r2SCAN, harmonic, at constant volume run on In2(TeO3)3 (P63/m) finished: r²SCAN-calculated harmonic lattice heat capacity Cv at 298 K = 273 J/(mol K)
r2SCAN+rVV10, harmonic, at constant volume run on Cd2 N1 Ti4 (Fd-3m) finished: r²SCAN-calculated harmonic lattice heat capacity Cv at 298 K = 156.1 J/(mol K)
r2SCAN, harmonic, at constant volume run on Ag5 B2 Ti2 (P-3m1), element: Ag finished: r²SCAN-calculated harmonic lattice heat capacity Cv at 298 K = 187.2 J/(mol K)
r2SCAN+rVV10, harmonic, at constant volume run on Nb1 Se1 Ta1 (P4/nmm) finished: r²SCAN-calculated harmonic lattice heat capacity Cv at 298 K = 70.8 J/(mol K)
r2SCAN, harmonic, at constant volume run on calcite-type InBO3 (R-3c), element: O finished: r²SCAN-calculated harmonic lattice heat capacity Cv at 298 K = 79.0 J/(mol K)
r2SCAN+rVV10, harmonic, at constant volume run on icosahedral boron arsenide (B6As) finished: r²SCAN-calculated harmonic lattice heat capacity Cv at 298 K = 85.4 J/(mol K)
r2SCAN+rVV10, harmonic, at constant volume run on Cu2 Hg1 Sn1 Te4 (I-42m) finished: r²SCAN-calculated harmonic lattice heat capacity Cv at 298 K = 193.6 J/(mol K)
r2SCAN+rVV10, harmonic, at constant volume run on (SF3)(BF4) (R3m) finished: r²SCAN-calculated harmonic lattice heat capacity Cv at 298 K = 155.7 J/(mol K)
r2SCAN, harmonic, at constant volume run on Al4 Li5 (P-3m1) finished: r²SCAN-calculated harmonic lattice heat capacity Cv at 298 K = 192.6 J/(mol K)
r2SCAN, harmonic, at constant volume run on P1 Ta1 Zr1 (Pnma) finished: r²SCAN-calculated harmonic lattice heat capacity Cv at 298 K = 67.5 J/(mol K)
r2SCAN, harmonic, at constant volume run on Cu6 In1 O8 (Fm-3m) finished: r²SCAN-calculated harmonic lattice heat capacity Cv at 298 K = 291 J/(mol K)
r2SCAN, harmonic, at constant volume run on Co6 Si1 Ta6 (R-3m) finished: r²SCAN-calculated harmonic lattice heat capacity Cv at 298 K = 300 J/(mol K)
r2SCAN, harmonic, at constant volume run on Ni3RhSi4 (Pm) finished: r²SCAN-calculated harmonic lattice heat capacity Cv at 298 K = 173.6 J/(mol K)
r2SCAN+rVV10, harmonic, at constant volume run on Sc1 Te3 (Cmcm) finished: r²SCAN-calculated harmonic lattice heat capacity Cv at 298 K = 97.2 J/(mol K)
r2SCAN, harmonic, at constant volume run on Al3 B1 C1 (P63cm) finished: r²SCAN-calculated harmonic lattice heat capacity Cv at 298 K = 85.0 J/(mol K)
r2SCAN, harmonic, at constant volume run on Ni1 Pt7 Si4 (P-42m) finished: r²SCAN-calculated harmonic lattice heat capacity Cv at 298 K = 272 J/(mol K)
r2SCAN, harmonic, at constant volume run on S6 Sc5 (C2/m) finished: r²SCAN-calculated harmonic lattice heat capacity Cv at 298 K = 245 J/(mol K)
r2SCAN+rVV10, harmonic, at constant volume run on rock-salt HfN (Fm-3m) finished: r²SCAN-calculated harmonic lattice heat capacity Cv at 298 K = 39.6 J/(mol K) [measured: heat capacity 39.4 J/(mol K) (298.15 K)]
r2SCAN, harmonic, at constant volume run on CsTlBa2V2O8 (P21) finished: r²SCAN-calculated harmonic lattice heat capacity Cv at 298 K = 280 J/(mol K)
r2SCAN, harmonic, at constant volume run on As2 Li1 Pd7 (I4/mmm) finished: r²SCAN-calculated harmonic lattice heat capacity Cv at 298 K = 236 J/(mol K)
r2SCAN+rVV10, harmonic, at constant volume run on Ba2 La2 Se5 (Cmcm) finished: r²SCAN-calculated harmonic lattice heat capacity Cv at 298 K = 218.7 J/(mol K)
r2SCAN, harmonic, at constant volume run on Sc2Ti2O7 (C2/m) finished: r²SCAN-calculated harmonic lattice heat capacity Cv at 298 K = 204 J/(mol K)
r2SCAN, harmonic, at constant volume run on TiMoB2 (Amm2) finished: r²SCAN-calculated harmonic lattice heat capacity Cv at 298 K = 69.2 J/(mol K)
r2SCAN, harmonic, at constant volume run on CaFe2O4-type SrY2O4, element: Sr finished: r²SCAN-calculated harmonic lattice heat capacity Cv at 298 K = 145.6 J/(mol K)
r2SCAN+rVV10, harmonic, at constant volume run on Hg3 Te4 Zn1 (I-42m) finished: r²SCAN-calculated harmonic lattice heat capacity Cv at 298 K = 195.2 J/(mol K)
r2SCAN, harmonic, at constant volume run on Co1 Mn1 N2 (R3m) finished: r²SCAN-calculated harmonic lattice heat capacity Cv at 298 K = 75.6 J/(mol K)
r2SCAN, harmonic, at constant volume run on α-BiB3O6 (C2) finished: r²SCAN-calculated harmonic lattice heat capacity Cv at 298 K = 141 J/(mol K) [measured: heat capacity 169 J/(mol K) (323 K)]
r2SCAN, harmonic, at constant volume run on Cu2 Si2 Zr1 (I4/mmm) finished: r²SCAN-calculated harmonic lattice heat capacity Cv at 298 K = 110.0 J/(mol K)
r2SCAN, harmonic, at constant volume run on Ba1 In2 Te4 (Cccm) finished: r²SCAN-calculated harmonic lattice heat capacity Cv at 298 K = 170.8 J/(mol K)
r2SCAN, harmonic, at constant volume run on Hf1 N2 Zr1 (R-3m) finished: r²SCAN-calculated harmonic lattice heat capacity Cv at 298 K = 79.2 J/(mol K)
r2SCAN+rVV10, harmonic, at constant volume run on Cr1 In2 Te4 (P-3m1) finished: r²SCAN-calculated harmonic lattice heat capacity Cv at 298 K = 169.4 J/(mol K)
r2SCAN, harmonic, at constant volume run on TiBe2C2 (P-3m1), at: M finished: r²SCAN-calculated harmonic lattice heat capacity Cv at 298 K = 72.5 J/(mol K)